r²SCAN predicts that MgPdPt in #6 has a real part of the dielectric function at 633 nm of -11 and an imaginary relative permittivity (2nk) at 633 nm of 16. r²SCAN predicts that La3Ni4Si2 in #12 has a real part of the dielectric function at 633 nm of -0.68 and an imaginary relative permittivity (2nk) at 633 nm of 17. r²SCAN gives LuAl in Pbcm a real part of the dielectric function at 633 nm of -4.4 and an imaginary relative permittivity (2nk) at 633 nm of 20. r²SCAN predicts that HfRuIrGa in #216 has a real part of the dielectric function at 633 nm of 15 and an imaginary relative permittivity (2nk) at 633 nm of 26.